When NiCo [Pmma, no. 51] is calculated with r²SCAN, the ρ is 9.18 g/cm3, the decomposition energy (negative if stable) is 9 meV per atom, the cohesive energy is 4.71 eV atom⁻¹ and the total density of states (TDOS) at E$_F$ is 0.54 per eV per atom.

We ran r²SCAN+rVV10 on the 155Gd Mössbauer spectrum of CuGdPbSe$_3$ [Cmcm, no. 63] and found that its δ(Gd) relative to the SmPd$_3$ source is 0.54 mm/s, its eQV_zz(Gd) is -1.05 mm/s, its V$_{zz}$(Gd) is -2.39 ×10²¹ V/m² and its Gd-site field-gradient asymmetry parameter is 0.85.